DFT results

- zinc blende SiGe, +2% uniaxial strain along [001], other dimensions held: HSE06 electron effective mass m* 0.26 m0
- petedunnite (ZnCaSi2O6): r2SCAN (remark: without LO-TO splitting) highest Γ-point phonon frequency 1051 cm-1
- Ba3Mg8SbP8O32 in P-1: r2SCAN0 (remark: the magnetic order is undecided) maximum local moment m_max 0.22 Bohr magnetons, μ0M 0.02 T
- InGaAs (In content 50%)/InGaAs (In content 87.5%) grown on InP(001): HSE06 + spin-orbit coupling conduction band offset ΔEc (positive if lower in In0.5Ga0.5As) -0.175 eV, valence band offset ΔEv (positive if lower in In0.875Ga0.125As) -0.107 eV, calculated bandgap of In0.5Ga0.5As 0.652 eV, calculated bandgap of In0.875Ga0.125As 0.369 eV
- RhLa6O12 in R-3: r2SCAN (remark: the magnetic order is undecided) maximum local moment m_max 1.31 Bohr magnetons, μ0M 0.12 T, lowest energy among non-FM spin configurations, referenced to FM 0.0 meV per magnetic atom
- Sc2ErRb3Se6 in C2/m: r2SCAN+rVV10 (remark: 4f levels left out) convex hull distance ΔE_hull 4 meV atom⁻¹, crystallographic density Dx 4.90 g/cc
- RbBS3 in P2_1/c, S monovacancy (V_S), site 4e at 0.31 0.6 0.35, in the growth that favours it most: r2SCAN with HSE06 band edges (remark: further charges may be stable) ΔEf(q = 0) with the Fermi energy at the VBM 0.41 eV
- silicon in P2_1/m: r2SCAN silicon 3p occupation number per atom 2.8, Si 3p-band center vs. VBM (occupied states) -3.86 eV